{"formula": "Cr2CoIr9", "sg": "P4/mmm", "case": "Ir-193 Moessbauer spectrometry", "xc": "r2SCAN", "mean isomer shift δ with respect to metallic iridium [mm/s]": 0.58}
{"formula": "Sc2FeIr9", "sg": "P4/mmm", "case": "Ir-193 Moessbauer spectrometry", "xc": "r2SCAN", "mean isomer shift δ with respect to metallic iridium [mm/s]": 0.58}